Computed values

Hf2CdC in R-3m, #166 was studied in r2SCAN+rVV10, where its unit cell volume (hexagonal axes) equals 206.9 Å³ and its number of formula units Z equals 3. Pb3S2Se in P2_1/m, #11 was studied in PBEsol (remark: doubtful: it relaxed to a cell whose proportions differ from the given one's by over 8%), where its unit cell volume (12 atoms) equals 320.1 Å³. Within PBEsol, RuRh2Ni in P3m1, #156 is found to have a unit cell volume of 51.23 Å³ and a number of atoms in the cell of 4. Within r2SCAN, PrMgNi4H4 in Pmn21 is found to have a unit cell volume (20 atoms) of 203.0 Å³ and a volume per atom of 10.15 Å³. Within r2SCAN+rVV10, Ti4Au3Cd5 in P4/mmm, #123 is found to have a unit cell volume (Z = 1) of 221.3 Å³. NaMgAs in F-43m, #216 was studied in r2SCAN, where its unit cell volume equals 272.8 Å³ and its number of atoms in the cell equals 12. Mg3MnTe4 in Amm2, #38 was studied in r2SCAN+rVV10, where its unit cell volume equals 546.2 Å³ and its number of formula units Z equals 2. ScPd2Pt5 in I4/mmm was studied in r2SCAN, where its unit cell volume (16 atoms) equals 247.2 Å³. LaPdBi in F-43m, #216 was studied in PBEsol, where its unit cell volume (Z = 4) equals 320.5 Å³. Ti2SiMoC4 in P3m1, #156 was studied in mBEEF, where its unit cell volume equals 97.61 Å³, its number of formula units Z equals 1 and its volume per atom equals 12.20 Å³. aeschynite-type CaTa2O6 was studied in PBEsol, where its unit cell volume (36 atoms) equals 442.8 Å³ and its volume per atom equals 12.30 Å³. ErPt2Si2 in I4/mmm, #139 was studied in r2SCAN, where its unit cell volume equals 168.7 Å³ and its number of formula units Z equals 2. Within PBEsol, Si2CGe in P3m1 is found to have a unit cell volume (Z = 1) of 60.37 Å³. Within LDA, NaSbF6 in Fm-3m, #225 is found to have a unit cell volume (Z = 4) of 554.2 Å³. Within PBEsol, TiOsTl2 in F-43m, #216 is found to have a unit cell volume of 299.6 Å³ and a number of atoms in the cell of 16. CsMnIrH6 in P3m1, #156 was studied in r2SCAN, where its unit cell volume (Z = 1) equals 183.4 Å³.